Within optPBE-vdW, platinum manganese (MnPt) (Pmma, no. 51) is found to have a volume of the unit cell (Z = 2) of 58.91 Å³.

Within GGA-PBEsol, Co2Ni (Cm, no. 8) is found to have a volume of the conventional unit cell (12 atoms) of 124.1 Å³.

Lu2Ge2O5 (P-3m1, no. 164) was studied in GGA-PBE, where its unit cell volume (9 atoms) equals 136.9 Å³.

Within HISS, Ti2MnPd2CoAl2 (P-4m2) (remark: doubtful) is found to have a unit-cell volume of 109.9 Å³, a number of formula units Z of 1 and a volume per atom of 13.74 Å³.

Within r2SCAN+rVV10, MgCdGe2N4 (Pc) is found to have a unit cell volume of 197.4 Å³ and a number of atoms in the cell of 16.

Within TM, La2NiCuGe2 (P-6m2, no. 187) is found to have a unit-cell volume (6 atoms) of 126.7 Å³.

cobalt digermanide (CoGe2) (Fm-3m, no. 225) was studied in GGA-PBEsol, where its unit cell volume (Z = 4) equals 174.7 Å³ and its volume per atom equals 14.56 Å³.

Within MACE-MPA-0 (machine-learned potential), Li3CdTi4Al4Ga4 (Fmm2, no. 42) is found to have a conventional cell volume (64 atoms) of 1002 Å³.

In2Al2AsPBi2 (Cmm2, no. 35) was studied in GGA-PBEsol, where its cell volume equals 463.7 Å³, its number of formula units Z equals 2 and its volume per atom equals 28.98 Å³.

(BF3)(CF4)2(SeF4) (P1, no. 1) was studied in r2SCAN+D4, where its volume of the conventional unit cell (19 atoms) equals 270.2 Å³.

BaYTe2F (P4/mmm, no. 123) was studied in r2SCAN+rVV10, where its cell volume equals 157.2 Å³ and its number of atoms in the cell equals 5.

Cs6SBr (C2/m, no. 12) was studied in optB86b-vdW, where its unit cell volume equals 1148 Å³ and its number of formula units Z equals 2.

Within Stillinger-Weber (force field), zinc monoselenide (ZnSe) is found to have a unit-cell volume (Z = 4) of 182.2 Å³ and a volume per atom of 22.77 Å³.

Within r2SCAN meta-GGA, LaRhSi (P213, no. 198) is found to have a cell volume V of 261.2 Å³, a number of formula units Z of 4 and a volume per atom of 21.77 Å³.

Hf2Ta4N3 (P42/mnm) was studied in r2SCAN meta-GGA, where its unit cell volume (Z = 2) equals 252.9 Å³.

PbBeSiO4 (Cc, no. 9) was studied in r2SCAN meta-GGA, where its cell volume equals 344.1 Å³ and its number of formula units Z equals 4.